## Nb3Cr3C [Fd-3m, No. 227]
DFT (r2SCAN) results
unit cell volume: 1520 Å³
number of atoms in the cell: 112

## CdZn4O5 [R3m]
MACE-MPA-0 (machine-learned potential) results
cell volume (hexagonal axes, 30 atoms): 397.4 Å³
volume per atom: 13.25 Å³

## FeB4 [Pnnm, No. 58]
DFT (r2SCAN) results
unit cell volume: 71.10 Å³
number of formula units Z: 2
volume per atom: 7.110 Å³

## ScGeGaTe4 [I-4m2, No. 119]
DFT (PBEsol) results
unit cell volume (14 atoms): 381.8 Å³

## TaAsP [P4/nmm]
DFT (PBEsol) results
volume of the conventional unit cell (6 atoms): 94.94 Å³

## LuZnON [P3m1]
DFT (r2SCAN) results
volume of the unit cell (Z = 1): 50.88 Å³

## hexagonal Gd2O3
PET-OMat-S (machine-learned potential) results
cell volume V (5 atoms): 72.35 Å³
volume per atom: 14.47 Å³

## Zr4Al11Ge [Pmmm, No. 47]
DFT (r2SCAN) results
unit cell volume (16 atoms): 274.9 Å³
volume per atom: 17.18 Å³

## FrRb2TaO4 [I-42m, No. 121]
hybrid DFT (HSE06) results
unit-cell volume (16 atoms): 390.3 Å³

## RbIrS2 [P-3m1, No. 164]
TM results
volume of the unit cell: 84.62 Å³
number of atoms in the cell: 4
volume per atom: 21.15 Å³

## RuNi3Si8 [P4/mmm, No. 123]
DFT (PBE) results
unit cell volume: 165.7 Å³
number of formula units Z: 1
volume per atom: 13.81 Å³

## Ba2TaO5 [Pnma, No. 62]
DFT (r2SCAN) results
volume of the conventional unit cell (32 atoms): 512.6 Å³

## SrPtSi [P213, No. 198]
r2SCAN+rVV10 results
volume of the unit cell: 272.9 Å³
number of atoms in the cell: 12
volume per atom: 22.74 Å³

## Y2MgS3 [P-3m1]
DFT (r2SCAN) results
unit cell volume: 120.8 Å³
number of atoms in the cell: 6

## Mn21O40 [P1, No. 1]
r2SCAN+U results
unit-cell volume (61 atoms): 673.4 Å³

## Mo2CrMn [Fm-3m, No. 225]
DFT (r2SCAN) results
volume of the unit cell (16 atoms): 213.1 Å³
volume per atom: 13.32 Å³

## Y2Co3Si5 [C2/c, No. 15]
DFT (r2SCAN) results
cell volume: 585.2 Å³
number of formula units Z: 4

## Mg2CuZnO4 [R3m, No. 160]
SevenNet-l3i5 (machine-learned potential) results
cell volume (hexagonal axes, 24 atoms): 234.5 Å³

## Ag3Sn5P6 [I-43m, No. 217]
DFT (r2SCAN) results
unit cell volume (56 atoms): 1305 Å³
volume per atom: 23.30 Å³

## AlRhPdZn [F-43m, No. 216]
DFT (PBEsol) results
volume of the conventional unit cell: 215.1 Å³
number of atoms in the cell: 16

## CuBS2 [P21, No. 4]
DFT (PBEsol) results
unit cell volume (Z = 2): 121.3 Å³

## ZnSO4 [I-4, No. 82]
MACE-MPA-0 (machine-learned potential) results
unit cell volume: 194.1 Å³
number of formula units Z: 2

## cubic BAs
GFN1-xTB (tight binding) results
unit cell volume (Z = 4): 104.5 Å³

## HfTiO4 [I41md, No. 109]
DFT (PBEsol) results
volume of the conventional unit cell: 272.3 Å³
number of atoms in the cell: 24

## Ta3Mo5 [Im-3m, No. 229]
mBEEF results
volume of the unit cell (16 atoms): 255.6 Å³
volume per atom: 15.97 Å³

## Nb3Au [Pm-3n, No. 223]
PET-OMat-S (machine-learned potential) results
unit cell volume: 144.1 Å³
number of formula units Z: 2
volume per atom: 18.02 Å³

## KNaGa2O4 [C2221, No. 20]
hybrid DFT (HSE06) results
volume of the unit cell: 470.7 Å³
number of formula units Z: 4

## MgSi8C8 [R-3m, No. 166]
DFT (r2SCAN) results
unit-cell volume (hexagonal axes, Z = 3): 541.1 Å³
volume per atom: 10.61 Å³

## LiLa2CuO2Se2 [P-4m2]
r2SCAN+D3(BJ)-ATM results
unit cell volume (8 atoms): 145.3 Å³
volume per atom: 18.17 Å³

## YTaGe [P4/nmm, No. 129]
hybrid DFT (HSE06) results
unit cell volume: 126.3 Å³
number of formula units Z: 2
volume per atom: 21.05 Å³

## Zn2Hg2STe3 [R3m, No. 160]
Stillinger-Weber (force field) results
unit-cell volume (hexagonal axes): 688.0 Å³
number of formula units Z: 3

## CuNi2AuN [P4/mmm, No. 123]
DFT (r2SCAN) results
volume of the conventional unit cell: 56.04 Å³
number of atoms in the cell: 5
volume per atom: 11.21 Å³